## O4ScY (space group Cm, monoclinic)
r2SCAN meta-GGA results
first moment of the normalized yttrium partial phonon density of states: 210 cm-1
first moment of the normalized scandium partial phonon density of states: 269 cm-1
first moment of the normalized oxygen partial phonon density of states: 433 cm-1

## Mo3O12Rb2Se (space group P63, hexagonal), (10-10)-oriented surface, a half-occupied layer of O termination above a half-occupied layer of O and O
r2SCAN meta-GGA results
outward relaxation of surface O atoms relative to the slab center: -0.39 angstrom

## InGaPSb (space group R3m)
DFT (PBEsol) results
lowest zone-center optical phonon frequency (negative if imaginary): 40.74 cm-1

## CoGaMo4S8 (space group F-43m, cubic)
r2SCAN meta-GGA results
net magnetic moment μ: 0.14 Bohr magnetons per atom

## CdHfMg2 (space group P4/mmm, tetragonal), lattice parameters set to TiCdMg2 values
BEEF-vdW results
DOS within ~0.2 eV of E_F: 0.742 states/eV per atom
avg. Fermi velocity v_F: 4.140 10⁵ m/s
G_Hill: 29.11 GPa
Hill Young's modulus E_H: 78.01 GPa
c11: 93.98 GPa
c12: 85.08 GPa

## YCuSc4S8 (space group R3m)
r2SCAN meta-GGA results
Kurtz–Perry effective second-harmonic generation coefficient d_KP: 38.7 pm/V
max. d_SHG (all polarizations parallel): 63.8 pm/V
Miller δ: 0.173 pm/V

## Pd3S8 (space group R-3), (21-31) surface
r2SCAN meta-GGA results
surface energy: 0.39 J/m2

## Be4CrH4 (space group I4/mmm, tetragonal), (110)-oriented surface, NM calculation
DFT (PBEsol) results
surface energy: 1.84 J/m2

## AsCl4Cs (space group P21, monoclinic)
Boltzmann equation in r2SCAN results
mode-averaged phonon linewidth normalized by frequency at 300 K with the r2SCAN meta-GGA: 13.0 %

## Al6MoTi4W (space group C2/m, monoclinic), +1.6% axial strain along [010] at fixed cross-section
PET-OMat-S (machine-learned potential) results
remark: without LO-TO splitting
highest phonon wavenumber at q = 0 (without LO–TO splitting): 343 cm-1

## AgCNSe (space group Pnnm, orthorhombic)
DFT (PBEsol) results
lowest zone-center optical phonon frequency (negative if imaginary): 15.45 cm-1

## CuH2O12Se4Sr2 (space group P-1, triclinic)
HSE06 hybrid DFT results
ion-clamped dielectric constant: 3.03
refractive index n: 1.74
birefringence Δn: 0.158
optical reflectivity at photon energies below E_g: 0.073
α_el: 28.9 Å³ per formula unit

## Mn2Sn2U (space group I4/mmm, tetragonal)
r2SCAN meta-GGA results
remark: not the ground state; doubtful
cell volume per atom: 22.7 Å3/atom

## As2CuRhSr (space group I-4m2, tetragonal)
r2SCAN meta-GGA results
incompressibility: 52 GPa

## O6TeW, nanosheet
r2SCAN meta-GGA results
remark: doubtful
electron affinity χ: 8.64 eV

## BiO3Sc (space group R3c, rhombohedral), Cl substitutional on O, growth conditions giving the lowest defect formation energy
r2SCAN with HSE06 band edges results
remark: further charges may be stable
midgap formation energy: 2.38 eV

## Al2SiTe (space group P-4m2)
HSE06 hybrid DFT results
calculated minimum direct energy gap: 1.83 eV

## hcp Fe (space group P63/mmc, hexagonal), -1.5% (11-20) biaxial strain
r2SCAN-L results
calculated band gap: 0.00 eV
experimental value: unstrained Fe (phase not stated): band gap = 0 eV (a metal, no gap)

## V3MnO (space group P4/mmm)
PBEsol+DMFT at 600 K with a fixed double counting results
share of the density of states projected onto magnetic ions at the poorer gap edge in dynamical mean-field theory (0 if there is no gap or a wide band sets it): 0.00 %

## Fe3F8·2H2O (space group P-1, triclinic), (111)-oriented surface, 2 H termination above O, a half-occupied layer of F and F, from the bulk band edges
r2SCAN+U results
surface IP: 5.57 eV

## K3UI2Br6 (space group C2/m)
HSE06 hybrid DFT results
calculated minimum direct energy gap: 1.55 eV

## AlCdLa3S7 (space group P63, hexagonal)
r2SCAN meta-GGA results
lattice vibrational free energy at 50 K: 35 meV/atom
lattice vibrational free energy at 100 K: 31 meV/atom
lattice vibrational free energy at 200 K: 13 meV/atom
lattice vibrational free energy at 298 K: -15 meV/atom
lattice vibrational free energy at 600 K: -144 meV/atom
lattice vibrational free energy at 1000 K: -375 meV/atom

## Y6NiSn2 (space group P-62m), Pb substituting for Sn, 1 in 6
DFT (PBEsol) results
substitutional energy: 0.45 eV

## C3Zr4 (space group C2/m, monoclinic), (100)-oriented surface
r2SCAN meta-GGA results
work function: 4.46 eV